Computed values

Crystal; Space group; Theory; Remark; Result
NaBaAgSiO4; #82; r²SCAN; -; "calculated density 5.21 g/cm3; E_compound − E_competing phases 64 meV per atom; cohesion energy 5.09 eV atom⁻¹"
Y8Si3Te4S; R-3m; r2SCAN+rVV10; -; "lightness in the CIE L*a*b* color space 65; color coordinate a* 2; b* (CIELAB color) 3; CIELAB chroma C* 3"
Cmcm TiSi2(010) on Cmc21 SrBi2Ta2O9(100); -; r2SCAN+rVV10; this method failed a lab check: work of separation; work of separation (WoS) 2.66 J m-2
K3HoBi2Se6; C2/m; r2SCAN+rVV10 shifted to the HSE06 gap; -; "n_∞ 2.72; electronic dielectric constant 7.38; refractive index at a wavelength of 589 nm 3.05; long-wavelength refractive-index anisotropy 0.266; Δn at 589 nm 0.418; direct absorption edge (α = 1 μm⁻¹) 2.94 eV"